Within r²SCAN, La2Cr2O3S2 in I4/mmm is found to have a magnetic moment of 0.0 μB per atom.
TlAlO₂ in Pnma was studied in r²SCAN, where its magnetic moment equals 0.0 μB per atom.
LiCrVO₃ in C2 was studied in r2SCAN+U, where its magnetic moment equals 0.0 μB per atom.
Within r2SCAN+rVV10, beta-PtO2 in Pnnm is found to have a magnetic moment of 0.0 μB per atom.